First-principles data

[AM05] ordered Mg₀.₅Zn₀.₅O (#122) (remark: doubtful: it includes the strain energy of another functional's geometry): formation energy = -2.02 eV per atom
[r²SCAN+rVV10] ordered Cs₁.₅Na₀.₅Br (#164): formation energy = -1.30 eV per atom
[r²SCAN+rVV10] ReTc₅Sn₂As₁₂ (#111): formation energy = -0.25 eV per atom
[r²SCAN] Na3VS4 (I-43m): formation energy = -1.21 eV per atom
[r²SCAN] Tl2BiInS4 (P2/m): formation energy = -0.58 eV per atom
[r²SCAN] HfZrC (#160): formation energy = -0.77 eV per atom
[r²SCAN+rVV10] ZrSn2S6 (C2/m): formation energy = -0.90 eV per atom
[r²SCAN+rVV10] BeBrF (P21/c): formation energy = -2.31 eV per atom
[r²SCAN] Li₅B₂H₂ (#187): formation energy = -0.23 eV per atom
[r²SCAN+rVV10] CsNb(AsO₄)₂ (#12): formation energy = -1.97 eV per atom
[r²SCAN] YbPdZn (Pnma): formation energy = -0.73 eV per atom
[r²SCAN+rVV10] Na₂NiO₂ (#36): formation energy = -1.41 eV per atom
[r²SCAN] marcasite-type OsTe₂: formation energy = -0.15 eV per atom
[r²SCAN] SrPtSiN (#129): formation energy = -1.16 eV per atom
[r²SCAN] ThMnCo₄ (#194): formation energy = -0.09 eV per atom
[r²SCAN] Al₂V₃Mo₇O₁₈ (#1): formation energy = -2.25 eV per atom
[r²SCAN+rVV10] elpasolite Rb2KGaF6 (Fm-3m): formation energy = -3.11 eV per atom
[r²SCANh] half-Heusler LiZnAs: formation energy = -0.66 eV per atom
[r²SCAN] AgAl₄BS₈ (#216): formation energy = -0.82 eV per atom
[GGA-PBEsol] RbAg₃Br₄ (#221): formation energy = -0.61 eV per atom
[DFT-LDA] RuIrNiAl₃ (#99): formation energy = -0.78 eV per atom
[r²SCAN] Tl₂Fe₃Mo₂O₁₁ (#5): formation energy = -1.69 eV per atom
[r²SCAN] Li₃AgO₂ (#45): formation energy = -1.49 eV per atom
[r²SCAN] MnHfN₂ (#123): formation energy = -1.32 eV per atom